First-principles data

orthorhombic NbBr<sub>2</sub>Cl<sub>2</sub> [Immm] was studied in perturbation theory (r²SCAN), where its ion-clamped dielectric constant passed to AMSET equals 4.7.
InGaTe5 [I-4] (temperature: 600, bands: hse06, carriers: electrons, doping: 19) was studied in perturbation theory (r²SCAN), where its ion-clamped dielectric constant passed to AMSET equals 12.8.
GeSbTe [Pnna] (temperature: 600, bands: hse06, carriers: electrons, doping: 19) was studied in perturbation theory (r²SCAN), where its ion-clamped dielectric constant passed to AMSET equals 12.8.